When SrZn2Ga2 [I4/mmm, tetragonal] is calculated with r²SCAN, the bulk modulus is 61 GPa.

When electrons as charge carriers in Ag3PO4 [Pmn21, orthorhombic] is calculated with HSE06+SOC, the thermoelectric power at 900 K and a carrier density of 1e+18 cm⁻³ is -530 uV/K, the thermoelectric power at 900 K and a carrier density of 1e+19 cm⁻³ is -334 uV/K and the thermoelectric power at 900 K and a carrier density of 1e+20 cm⁻³ is -153 uV/K.

When ordered Ba0.25Sr0.5Ca0.25Cl2 [Pmmm, orthorhombic] is calculated with r2SCAN+rVV10, the electron effective mass m* is 0.86 m_e.

When yavapaiite-type BaGe(PO4)2 [C2/m] is calculated with r2SCAN0, the E_form is -2.63 eV per atom.

When zinc-blende BP [F-43m, cubic] is calculated with r²SCAN, the one-dimensional root-mean-square displacement of boron at 0 K is 5.1 pm, the one-dimensional root-mean-square displacement of boron at 300 K is 6.0 pm, the one-dimensional root-mean-square displacement of phosphorus at 0 K is 3.9 pm and the one-dimensional root-mean-square displacement of phosphorus at 300 K is 5.2 pm.

We ran BEEF-vdW on CoNiSn4 [P4/mmm] and found that its E_form is -0.09 eV per atom.

When Ag16Cu8OsO4(PO4)7 [P1, triclinic] is calculated with r2SCANh, the calculated bandgap energy is 1.21 eV.

We ran r2SCAN+U on ScAl2MoO6 [R-3m, rhombohedral] (temperature: 300, grain: 20) (remark: without scattering by spins) and found that its largest eigenvalue of κ_lat (r2SCAN+U, phonon BTE, T = 300 K) is 28.73 W/(m·K), its orientation-averaged κph at 300 K with all elements monoisotopic (Boltzmann transport, r2SCAN with a Hubbard U correction) is 24.94 W/(m·K), its κph,a (300 K, r2SCAN+U BTE) is 28.73 W/(m·K), its b-axis κL at 300 K from the phonon BTE with r2SCAN+U is 28.73 W/(m·K) and its phonon thermal conductivity in the c direction at 300 K from the BTE with r2SCAN+U force constants is 16.22 W/(m·K).

We ran r²SCAN on Fe2PdPt3 [Fddd, orthorhombic] (remark: metallic, and in good metals electrons carry most of the heat) and found that its B/G is 2.88, its longitudinal sound velocity is 4.55 km s⁻¹, its transverse sound velocity is 2.22 km s⁻¹, its mean sound velocity vm is 2.49 km s⁻¹, its Debye temperature TD is 305 K and its κ_min is 0.84 W/(m·K).

When CaAg6Zn6 [Immm, orthorhombic] is calculated with r²SCAN, the number of 4d electrons per silver atom in filled states is 9.9, the mean energy of the filled silver 4d states measured from the Fermi level is -5.14 eV, the number of 3d electrons per zinc atom in filled states is 10 and the mean energy of the filled zinc 3d states measured from the Fermi level is -7.73 eV.

We ran r²SCAN on OsPS [P21/c] (at 600 K) and found that its frequency ω at which the normalized cumulative κL of 100 nm grains reaches 50% is 111 cm-1 and its frequency ω at which the normalized cumulative κL of 100 nm grains reaches 90% is 199 cm-1.

When interstitial O in CsTa3SnSb2 [C2/m] is calculated with r2SCAN+rVV10, the binding energy of a single interstitial O atom is 2.22 eV, the relaxation volume of one O interstitial is 12.5 Å³ and the change in total magnetic moment of the cell on adding one O atom is 0.00 μ_B.

We ran HSE on AlTe [Fm-3m] (on the lattice of InTe) and found that its calculated bandgap energy is 0.00 eV.

When CaMg7Zn5 [Imm2, orthorhombic] is calculated with r²SCAN, the Ca 3d partial density of states at the Fermi level per eV per Ca atom is 0.73 and the Zn 3d partial density of states at the Fermi level per eV per Zn atom is 0.005.

When LaAu4In2 [I4/mmm, tetragonal] is calculated with r²SCAN, the E_form is -0.57 eV per atom.

When LaIr2GaSi [I4mm, tetragonal] is calculated with r²SCAN, the E_form is -1.00 eV per atom.

Experiment gives CuS (covellite, P63/mmc) a formation enthalpy of -53.1 kJ/mol (298.15 K). We ran r²SCAN on CuS [P63/mmc] and found that its E_form is -0.14 eV per atom.

When NaSbSe2 [R-3m, rhombohedral] is calculated with HSE, the V/N is 25.8 Å3/atom.

We ran r2SCAN+rVV10 on CH6LiN5O5 [P21/c, monoclinic] and found that its Li-site Vzz is 0.079 ×10²¹ V/m², its (Vxx − Vyy)/Vzz at the Li site is 0.36, its absolute value of the nuclear quadrupole coupling constant of lithium is 0.077 MHz, its max. NQR freq. (Li) is 0.039 MHz, its C-site Vzz is 1.41 ×10²¹ V/m² and its (Vxx − Vyy)/Vzz at the C site is 0.26.

We ran r²SCAN on Hf14ZrReO32 [P1] and found that its V/N is 11.5 Å3/atom.

When MgGaAlTe4 [I-4, tetragonal] (absolute temperature 300 K) is calculated with r2SCAN+rVV10, the median MFP of heat-carrying phonons is 84 nm, the median vg (heat carriers) is 1.8 km s⁻¹ and the median τph (heat carriers) is 42 ps.

When CsK2TiF6 [P21/c, monoclinic] is calculated with r2SCAN+U, the closest Ti–F contact distance is 1.96 Å, the closest K–F contact distance is 2.61 Å and the closest Cs–F contact distance is 2.81 Å.

When C7H12O10SZn [Cc, monoclinic] is calculated with r2SCAN+rVV10, the absolute value of the nuclear quadrupole coupling constant of sulfur is 5.05 MHz and the max. NQR freq. (S) is 2.53 MHz.

When the (100) surface of GaTaO4 [C2/m] (ending in O over Ga, O and O, from the bulk band edges) is calculated with HSE, the CBM depth below vacuum is 2.84 eV.